Within r²SCAN, CeCm4O10 [I4/mmm] is found to have a ΔH_f of -3.16 eV per atom. Within r²SCAN+rVV10, VU2Se6 [C2/m] is found to have a saturation magnetisation μ_0M_s of 0.23 T and a spin polarization at the Fermi level of 100 %. K2Na(CO3)(HCO3)·2H2O [Pnma] was studied in r²SCAN+rVV10, where its highest lattice vibrational frequency equals 3507 cm-1, its zone-center wavenumber ν_LO of the highest longitudinal mode equals 3507 cm-1, its arithmetic mean of the phonon frequencies equals 800 cm-1, its Debye temperature Θ_D based on the mean phonon frequency ⟨ω⟩ equals 1536 K, its width of the widest forbidden frequency range between phonon bands equals 1164 cm-1 and its energy of zero-point lattice vibrations equals 148.9 meV atom⁻¹. silver pyrovanadate [Pbca] was studied in GGA-PBEsol (remark: it relaxed far from the starting structure), where its volume equals 14.0 A^3/atom.